Simulation summary

We ran r2SCAN+U on GaV2O4 (I41/amd) and found that its maximum local moment m_max is 1.82 μ_B and its saturation magnetisation μ_0M_s is 0.00 T.
When Sr6Ti9ReO26 (P-3m1) is calculated with r2SCAN+U, the maximum local moment m_max is 1.14 μ_B, the saturation magnetisation μ_0M_s is 0.00 T, the absolute value of the spin polarization at E_F is 0.00 % and the FM stabilisation energy against the most favourable competing order is -131 meV per magnetic atom.
As measured, Co3Pt (phase not stated) has a saturation magnetisation of 1.382 T. When monoclinic Co3Pt (P2/m, no. 10) is calculated with r2SCAN, the maximum local moment m_max is 2.05 μ_B, the saturation magnetisation μ_0M_s is 1.45 T and the absolute value of the spin polarization at E_F is 61 %.
When trigonal Sr3WCr2MnCu2 (P-3m1, no. 164) is calculated with r2SCAN, the maximum local moment m_max is 2.95 μ_B, the saturation magnetisation μ_0M_s is 0.00 T and the absolute value of the spin polarization at E_F is 0.00 %.